Computed values

When MnBO3 (space group R-3, No. 148) is calculated with r2SCAN+U, the net magnetization is 0.80 Bohr magnetons per atom.
We ran r²SCAN on the Li-Pt-Ga compound LiPtGa2 (space group Fm-3m, No. 225) and found that its ΔSC is 0.12 meV, its London magnetic penetration depth is 33 nm, its ξ is 1400 nm, its phonon-enhanced Sommerfeld coefficient is 3.0 mJ/(K² mol of formula units), its Fermi-level density of states g(EF) summed over spin is 0.21 per eV per atom and its plasma energy ħω_p is 7.3 eV.
When BiSeAt (space group P3m1) is calculated with r2SCAN+rVV10, the E_above_hull is 0.0 meV per atom, the crystal density is 7.76 g/cc and the ΔHf (incl. SOC) is -0.286 eV/atom.
We ran HSE on Ca2Ni3CuGe2 (calcium nickel copper germanide) (space group P3m1, No. 156) and found that its cell volume per atom is 17.8 Å³ per atom.
When a missing In atom in ordered In0.75Al0.25Sb (space group P-43m, No. 215) is calculated with r2SCAN+rVV10 with HSE06 band edges (remark: further charges may be stable), the unpaired-electron count n_unp at a net charge of +1 is 0.00, the unpaired-electron count n_unp at a net charge of -2 is 1 and the unpaired-electron count n_unp at a net charge of -3 is 0.00.
When the Au-Cu-Ga compound Au2CuGa (space group P4/mmm, No. 123) is calculated with r²SCAN, the number of electrons in occupied 4p states per Ga atom is 2.5 and the band center ε_4p − EF of occupied Ga states is -4.52 eV.
When a cubic YZn(111)/orthorhombic In4Te3(010) stack is calculated with r2SCAN+rVV10 with HSE06 band edges (remark: this method failed a lab check: a barrier's change between two metals on one substrate), the Schottky barrier height for electrons is 0.280 eV and the Schottky barrier height for holes is 0.187 eV.
We ran DD-RSH-CAM on Ru at an interstitial site in B-Ta2O5 (remark: further charges may be stable) and found that its luminescence band width at 300 K for capture of a hole by the defect with charge +2 is 0.67 eV.
When cotunnite-type SrH2 is calculated with r²SCAN, the √⟨u²⟩ per Cartesian component for Sr at 0 K is 0.043 Å and the √⟨u²⟩ per Cartesian component for H at 0 K is 0.150 Å.
We ran r2SCAN+rVV10 on the Ba-Bi compound BaBi2 (space group C2/m, No. 12) and found that its average Ba Bader charge is 1.26 e and its average Bi Bader charge is -0.63 e.
We ran r2SCAN+U on Cs2CaV2O7 (cesium calcium vanadium oxide) (space group P21/c, No. 14) and found that its net magnetization is 0.00 Bohr magnetons per atom.
We ran r²SCAN on BaFeRhAs2 (barium iron rhodium arsenide) (space group I-4m2, No. 119) and found that its cell volume per atom is 21.4 Å³ per atom.
When BaPr2Sc2O7 (space group P42/mnm) is calculated with HSE (remark: 4f levels left out), the calculated band gap is 5.20 eV.
When Hg3SiSe2F6 (space group P-3m1, No. 164) is calculated with r2SCAN+rVV10 (remark: has imaginary modes; without LO-TO splitting), the top zone-centre optical mode is 704 1/cm.
We ran PBEsol+DMFT on ordered Zr0.5Ti0.5Co (space group P4/mmm, No. 123) (P4/mmm atomic arrangement with 33% mixed pairs) (remark: doubtful: the result may owe much to the strain of another method's geometry) and found that its largest persistent d-electron local moment in the paramagnet is 0.289 Bohr magnetons and its m*/m_band is 1.389.
When PbNb5Se8 (lead niobium selenide) (space group C2/m, No. 12) is calculated with r²SCAN (remark: metallic, and in good metals electrons carry most of the heat), the ratio of bulk modulus to shear modulus is 2.07, the vl is 4.03 km/s, the transverse wave speed cT is 2.19 km/s, the mean sound speed is 2.44 km/s, the ΘD is 263 K and the minimum lattice contribution to the thermal conductivity is 0.61 W m⁻¹ K⁻¹.
We ran r²SCAN on the Zr-Mg compound Zr2Mg (space group I4/mmm, No. 139) (lattice fixed to that of Zr2Cd) and found that its electronic density of states near the Fermi level (within about 0.2 eV) is 0.911 states/eV per atom, its average Fermi velocity is 3.107 10⁵ m/s, its direction-averaged Drude plasma frequency is 3.726 eV, its unscreened plasma energy in the basal plane is 4.079 eV, its intraband plasma energy for polarisation parallel to the c axis is 2.893 eV and its ρ × λ (directional average) is 14.09 10⁻¹⁶ Ω m².
When C2HgN2S2 (space group P21/c, No. 14) is calculated with HSE06+D3(BJ), the minimum optical phonon frequency ω_min at the Γ point (imaginary modes negative) is 16.91 1/cm.
We ran r2SCAN with HSE06 band edges on interstitial Ge in zinc-blende Ge0.5Si0.5 (space group F-43m, No. 216) (under the most favorable growth conditions for the defect) and found that its defect formation energy E^f for a mid-gap Fermi level is 3.83 eV.
We ran r²SCAN on D03 Ta3W (space group Fm-3m, No. 225) and found that its cell volume per atom is 17.4 Å³ per atom.
When the Pd-Pt-In compound Pd2Pt5In (space group Pbam, No. 55) is calculated with r²SCAN, the principal component of the electric field gradient at the palladium site is 2.01 ×10²¹ V/m², the magnitude of the Pd quadrupole coupling constant is 32.1 MHz, the highest nuclear quadrupole resonance frequency of palladium is 9.50 MHz, the principal component of the electric field gradient at the indium site is -2.42 ×10²¹ V/m² and the η of the EFG at In is 0.33.
When CaGeO3 wollastonite (space group P-1) is calculated with a photodiode's simulation (drift-diffusion, with HSE06's gap and AMSET on r2SCAN's bands), the photodiode 3 dB bandwidth is 3.87 GHz, the η × f_3dB is 3.87 GHz, the saturation current density J_sat is 251.5 A/cm² and the photodiode quantum efficiency (QE) at 193 nm is 100 %.
We ran HSE06+D3(BJ) on Cl (space group Pbca, No. 61) and found that its orientationally averaged effective hole mass (harmonic average) is 1.905 mₑ.
We ran r²SCAN on LaNi9Ge4 (space group I4/mcm) and found that its cell volume per atom is 13.1 Å³ per atom.